Calculated properties

HSE06 hybrid DFT gives KLaPo₂ (P6₃/mmc) a cell volume of 335.0 Å³ and a number of formula units Z of 2.
PET-OMAD-S (machine-learned potential) predicts that LiSe₂Zr (P3̄m1) has a cell volume (4 atoms) of 77.40 Å³ and a volume per atom of 19.35 Å³.
SevenNet-l3i5 (machine-learned potential) gives In (indium) (Cmcm) (remark: doubtful: it relaxed to a cell whose proportions differ from the given one's by over 8%) a cell volume (4 atoms) of 111.0 Å³.
AM05+U gives MgPb₄S₂Se₃ (R3̄m) a cell volume (hexagonal axes) of 774.6 Å³ and a number of atoms in the cell of 30.
r²SCAN+U gives AsLiMn₂O₆ (R3) a cell volume (hexagonal axes) of 301.2 Å³ and a number of atoms in the cell of 30.
GGA-PBEsol gives Fe₆IrRhTi₈ (I4/mmm) a cell volume of 414.6 Å³ and a number of formula units Z of 2.
GGA-PBEsol predicts that Ge2SnN4 (P21/m) has a cell volume of 196.5 Å³, a number of formula units Z of 2 and a volume per atom of 14.03 Å³.
r2SCAN meta-GGA gives H₃Mo₂ (P3̄m1) a cell volume (Z = 1) of 38.60 Å³.
r2SCAN meta-GGA predicts that Ba2CaO3 (P-3m1) has a cell volume (6 atoms) of 111.7 Å³.
r2SCAN meta-GGA gives AuPtSb₃Sn₃ (P1̄) a cell volume (16 atoms) of 430.9 Å³.
r2SCAN meta-GGA predicts that Ag₂SiTe₄Zn (I4̄) has a cell volume of 479.8 Å³, a number of formula units Z of 2 and a volume per atom of 29.99 Å³.
GGA-PBEsol gives ScBeCH (R3̄m) a cell volume (hexagonal axes, Z = 6) of 214.8 Å³.
MACE-MPA-0 (machine-learned potential) predicts that Ba₃S₈Sn₂Sr (C2) has a cell volume of 853.3 Å³ and a number of formula units Z of 2.
rVV10 gives AuGaSSe (P6₃mc) a cell volume (8 atoms) of 189.5 Å³.
PET-MAD-S 1.6 (machine-learned potential) gives D022 tantalum trialuminide a cell volume (8 atoms) of 124.9 Å³.
HSE06 hybrid DFT gives Al₄CO₄ (aluminum tetraoxycarbide) (I4̄) a cell volume (18 atoms) of 210.3 Å³ and a volume per atom of 11.69 Å³.